Within PBEsol, Mn2CuPb [F-43m, #216] is found to have a cell volume of 244.2 Å³ and a number of atoms in the cell of 16.
orthorhombic SrPbO3 was studied in revPBE+D3, where its unit cell volume (20 atoms) equals 301.0 Å³ and its volume per atom equals 15.05 Å³.
Cs2VP2 [Ibam, #72] was studied in PBE, where its unit-cell volume (Z = 4) equals 696.0 Å³.
NaLi2AuI4 [I-42m, #121] was studied in mBEEF, where its unit cell volume (Z = 2) equals 560.1 Å³.
Ba4Cu2Sc2O9 [Pmmm, #47] was studied in r2SCAN, where its cell volume equals 270.3 Å³ and its number of formula units Z equals 1.
Bi [P63/mmc] was studied in PET-MAD-S 1.6 (machine-learned potential), where its volume of the conventional unit cell (2 atoms) equals 62.48 Å³ and its volume per atom equals 31.24 Å³.
Sb3N5 [Cmcm, #63] was studied in PBEsol, where its unit cell volume equals 439.9 Å³, its number of atoms in the cell equals 32 and its volume per atom equals 13.75 Å³.
Within PBEsol, Nb4Co3PtSi8 [I-42m] is found to have a volume of the conventional unit cell of 444.4 Å³, a number of atoms in the cell of 32 and a volume per atom of 13.89 Å³.
Within r2SCAN, FePd5Au6 [Immm, #71] is found to have a unit cell volume (Z = 2) of 384.5 Å³.
Within r2SCAN+U, Fr5Co2O7 [Fmm2, #42] is found to have a cell volume V of 1453 Å³, a number of formula units Z of 4 and a volume per atom of 25.94 Å³.
Within r2SCAN, La4Ga2O9 [P2_1/c, #14] is found to have a cell volume of 980.4 Å³ and a number of atoms in the cell of 60.
Within r2SCAN+rVV10, NpHfC2 [Fm-3m, #225] is found to have a unit-cell volume of 199.5 Å³ and a number of atoms in the cell of 16.